First-principles data

With DFT (r2SCAN), we obtain for Cu2 Ir1 O5(100) surface [C2/c] (top layer O, then Cu) an atom-projected moment m of the Cu atoms closest to the surface of 0.41 μ_B.

With r²SCAN+U, we obtain for Ca1 Cr1 O7 P2(101) surface [P-1] (top layer half a plane of O, then Cr) an atom-projected moment m of the Cr atoms closest to the surface of 3.13 μ_B.

Calculations on K1 S2 Yb1(0001) surface [R-3m] (top layer half a plane of K, then S) with DFT (r2SCAN) yield an atom-projected moment m of the Yb atoms closest to the surface of 0.75 μ_B.

With DFT (r2SCAN), we obtain for Fe1 Ni4(110) surface [I4/m] (top layer Ni, then Ni and Fe) an atom-projected moment m of the Ni atoms closest to the surface of 0.94 μ_B and an atom-projected moment m of the Fe atoms closest to the surface of 3.10 μ_B.